Ca$_{2}$SbO$_{3}$(OH)$_{3}$ (space group Cm, monoclinic) was studied in r2SCAN, of the electrons alone, at long wavelengths, where its index of refraction (n) equals 1.719 and its Δn equals 0.026. Within r2SCAN, of the electrons alone, LiTlO$_{2}$ (space group Fd-3m, cubic) is found to have an index of refraction (n) of 2.215 and a Δn of 0.000. Within r2SCAN, of the electrons alone, at long wavelengths, GaTeCl (space group Pnnm, orthorhombic) is found to have an index of refraction (n) of 2.364 and a Δn of 0.517. Na$_{2}$CO$_{3}$ (space group C2, monoclinic) was studied in r2SCAN, of the electrons alone, at long wavelengths, where its index of refraction (n) equals 1.506 and its Δn equals 0.142. As measured, Na2CO3 (C2/m) has a refractive index of 1.53. Within r2SCAN, of the electrons alone, CuAlBr$_{4}$ (space group P-42c, tetragonal) is found to have an index of refraction (n) of 1.831 and a Δn of 0.044.